* Rh₁₂InSb₁₀Se₁₃ in No. 143, (10-11) slab: r2SCAN non-dissociative H₂ adsorption energy with the r2SCAN functional -0.77 eV